DFT results

[r2SCANh] B2 RuTi (space group Pm-3m): unit-cell volume = 28.60 Å³, number of formula units Z = 1, volume per atom = 14.30 Å³